Simulation summary

r²SCAN run on Nb4Ru5Zn [P4/mmm] finished: plasma frequency = 3.77 eV, rms Fermi velocity = 3.23 ×10⁵ m/s, resistivity times mean free path = 12.9 ×10⁻¹⁶ Ω m², lowest plasma frequency = 1.64 eV, highest plasma frequency = 4.47 eV, resistivity times mean free path along best axis = 9.25 ×10⁻¹⁶ Ω m²
r²SCAN run on Pd5Cu7 [C2/m] finished: plasma frequency = 5.68 eV, rms Fermi velocity = 6.95 ×10⁵ m/s, resistivity times mean free path = 11.2 ×10⁻¹⁶ Ω m², lowest plasma frequency = 5.34 eV, highest plasma frequency = 6.02 eV, resistivity times mean free path along best axis = 10.1 ×10⁻¹⁶ Ω m²
r²SCAN run on Mn3FeNi12 [P4/mmm] finished: plasma frequency = 5.28 eV, rms Fermi velocity = 5.30 ×10⁵ m/s, resistivity times mean free path = 11.3 ×10⁻¹⁶ Ω m², lowest plasma frequency = 5.13 eV, highest plasma frequency = 5.35 eV, resistivity times mean free path along best axis = 10.6 ×10⁻¹⁶ Ω m²
r²SCAN run on Hf2ZrRh3 [P4/mmm] finished: plasma frequency = 4.49 eV, rms Fermi velocity = 4.10 ×10⁵ m/s, resistivity times mean free path = 11.1 ×10⁻¹⁶ Ω m², lowest plasma frequency = 3.26 eV, highest plasma frequency = 5.00 eV, resistivity times mean free path along best axis = 9.42 ×10⁻¹⁶ Ω m²
r²SCAN run on AgIn3 [P4/mmm] finished: plasma frequency = 8.48 eV, rms Fermi velocity = 13.1 ×10⁵ m/s, resistivity times mean free path = 9.52 ×10⁻¹⁶ Ω m², lowest plasma frequency = 7.14 eV, highest plasma frequency = 9.08 eV, resistivity times mean free path along best axis = 8.51 ×10⁻¹⁶ Ω m²
r²SCAN run on Fe4Pd5 [P6_3/mcm] finished: plasma frequency = 4.61 eV, rms Fermi velocity = 4.09 ×10⁵ m/s, resistivity times mean free path = 13.2 ×10⁻¹⁶ Ω m², lowest plasma frequency = 4.34 eV, highest plasma frequency = 5.10 eV, resistivity times mean free path along best axis = 9.33 ×10⁻¹⁶ Ω m²
r²SCAN run on Y4ZnAl3 [P4/mmm] finished: plasma frequency = 3.40 eV, rms Fermi velocity = 4.94 ×10⁵ m/s, resistivity times mean free path = 22.4 ×10⁻¹⁶ Ω m², lowest plasma frequency = 2.99 eV, highest plasma frequency = 3.59 eV, resistivity times mean free path along best axis = 20.4 ×10⁻¹⁶ Ω m²
r²SCAN run on SrAg2GaGe [I4mm] finished: plasma frequency = 5.49 eV, rms Fermi velocity = 8.27 ×10⁵ m/s, resistivity times mean free path = 14.3 ×10⁻¹⁶ Ω m², lowest plasma frequency = 4.71 eV, highest plasma frequency = 6.80 eV, resistivity times mean free path along best axis = 10.4 ×10⁻¹⁶ Ω m²
r²SCAN run on La8ScMg2 [C2/m] finished: plasma frequency = 2.39 eV, rms Fermi velocity = 2.42 ×10⁵ m/s, resistivity times mean free path = 22.3 ×10⁻¹⁶ Ω m², lowest plasma frequency = 2.02 eV, highest plasma frequency = 2.80 eV, resistivity times mean free path along best axis = 17.0 ×10⁻¹⁶ Ω m²
r²SCAN run on SrCaPd2As2 [P-3m1] finished: plasma frequency = 4.88 eV, rms Fermi velocity = 5.51 ×10⁵ m/s, resistivity times mean free path = 15.0 ×10⁻¹⁶ Ω m², lowest plasma frequency = 1.22 eV, highest plasma frequency = 5.91 eV, resistivity times mean free path along best axis = 10.9 ×10⁻¹⁶ Ω m²
r²SCAN run on TaAuZn [P4/nmm] finished: plasma frequency = 6.45 eV, rms Fermi velocity = 8.65 ×10⁵ m/s, resistivity times mean free path = 10.9 ×10⁻¹⁶ Ω m², lowest plasma frequency = 4.98 eV, highest plasma frequency = 7.06 eV, resistivity times mean free path along best axis = 8.86 ×10⁻¹⁶ Ω m²
r²SCAN run on SrCaGaGe [Amm2] finished: plasma frequency = 2.38 eV, rms Fermi velocity = 4.67 ×10⁵ m/s, resistivity times mean free path = 41.4 ×10⁻¹⁶ Ω m², lowest plasma frequency = 0.98 eV, highest plasma frequency = 3.68 eV, resistivity times mean free path along best axis = 17.6 ×10⁻¹⁶ Ω m²
r²SCAN run on MoPt6In [P4/mmm] finished: plasma frequency = 3.02 eV, rms Fermi velocity = 3.16 ×10⁵ m/s, resistivity times mean free path = 19.6 ×10⁻¹⁶ Ω m², lowest plasma frequency = 2.32 eV, highest plasma frequency = 3.32 eV, resistivity times mean free path along best axis = 17.0 ×10⁻¹⁶ Ω m²
r²SCAN run on Sc3IrC4 [Immm] finished: plasma frequency = 3.64 eV, rms Fermi velocity = 4.56 ×10⁵ m/s, resistivity times mean free path = 18.3 ×10⁻¹⁶ Ω m², lowest plasma frequency = 1.61 eV, highest plasma frequency = 4.65 eV, resistivity times mean free path along best axis = 10.4 ×10⁻¹⁶ Ω m²
r²SCAN run on CoRuIr3 [C2/m] finished: plasma frequency = 5.45 eV, rms Fermi velocity = 4.19 ×10⁵ m/s, resistivity times mean free path = 7.58 ×10⁻¹⁶ Ω m², lowest plasma frequency = 4.48 eV, highest plasma frequency = 6.55 eV, resistivity times mean free path along best axis = 5.61 ×10⁻¹⁶ Ω m²
r²SCAN run on Sc2AgAu [Fm-3m] finished: plasma frequency = 4.85 eV, rms Fermi velocity = 5.35 ×10⁵ m/s, resistivity times mean free path = 11.5 ×10⁻¹⁶ Ω m²
r²SCAN run on YFe6Al6 [Immm] finished: plasma frequency = 3.25 eV, rms Fermi velocity = 3.59 ×10⁵ m/s, resistivity times mean free path = 19.2 ×10⁻¹⁶ Ω m², lowest plasma frequency = 2.40 eV, highest plasma frequency = 4.32 eV, resistivity times mean free path along best axis = 12.0 ×10⁻¹⁶ Ω m²
r²SCAN run on Ca4RhIn [C2/c] finished: plasma frequency = 2.34 eV, rms Fermi velocity = 3.95 ×10⁵ m/s, resistivity times mean free path = 37.7 ×10⁻¹⁶ Ω m², lowest plasma frequency = 2.08 eV, highest plasma frequency = 2.58 eV, resistivity times mean free path along best axis = 31.6 ×10⁻¹⁶ Ω m²
r²SCAN run on CrZn4 [I4/m] finished: plasma frequency = 5.84 eV, rms Fermi velocity = 8.26 ×10⁵ m/s, resistivity times mean free path = 12.3 ×10⁻¹⁶ Ω m², lowest plasma frequency = 5.77 eV, highest plasma frequency = 5.87 eV, resistivity times mean free path along best axis = 12.1 ×10⁻¹⁶ Ω m²
r²SCAN run on Tm5In3 [P6_3/mcm] finished: plasma frequency = 1.87 eV, rms Fermi velocity = 1.76 ×10⁵ m/s, resistivity times mean free path = 28.8 ×10⁻¹⁶ Ω m², lowest plasma frequency = 1.82 eV, highest plasma frequency = 1.97 eV, resistivity times mean free path along best axis = 25.1 ×10⁻¹⁶ Ω m²
r²SCAN run on ordered SrIn0.5Ga1.5 [Cm] finished: plasma frequency = 2.60 eV, rms Fermi velocity = 6.07 ×10⁵ m/s, resistivity times mean free path = 47.2 ×10⁻¹⁶ Ω m², lowest plasma frequency = 2.24 eV, highest plasma frequency = 3.10 eV, resistivity times mean free path along best axis = 34.0 ×10⁻¹⁶ Ω m²
r²SCAN run on ZrNb5 [Cmmm] finished: plasma frequency = 6.54 eV, rms Fermi velocity = 4.50 ×10⁵ m/s, resistivity times mean free path = 5.66 ×10⁻¹⁶ Ω m², lowest plasma frequency = 6.14 eV, highest plasma frequency = 7.18 eV, resistivity times mean free path along best axis = 4.61 ×10⁻¹⁶ Ω m²
r²SCAN run on Ca2RhPtN [P4/mmm] finished: plasma frequency = 4.47 eV, rms Fermi velocity = 5.54 ×10⁵ m/s, resistivity times mean free path = 14.8 ×10⁻¹⁶ Ω m², lowest plasma frequency = 2.95 eV, highest plasma frequency = 6.52 eV, resistivity times mean free path along best axis = 7.80 ×10⁻¹⁶ Ω m²
r²SCAN run on Ru5PdGa6 [Immm] finished: plasma frequency = 5.00 eV, rms Fermi velocity = 5.61 ×10⁵ m/s, resistivity times mean free path = 12.0 ×10⁻¹⁶ Ω m², lowest plasma frequency = 4.51 eV, highest plasma frequency = 5.55 eV, resistivity times mean free path along best axis = 10.3 ×10⁻¹⁶ Ω m²